Calculated properties

Crystal  Space group  Case  Method  Energy required to separate the solid into free neutral atoms [eV/atom]  experiment
zincblende magnesium sulfide  -  -  r²SCAN  3.97  MgS (Fm-3m): cohesive energy = 4 eV per atom (from formation heats)
YGa  No. 63  single point on the r2SCAN geometry  RPA  4.25  -
TiRh  P4/mmm  -  r²SCAN  5.85  -
rutile-type ruthenium dioxide  -  single point on the r2SCAN geometry  RPA  4.84  cohesive energy = 5.02 eV per atom (heats of formation)
monoclinic zinc diarsenide  -  -  r²SCAN  2.62  -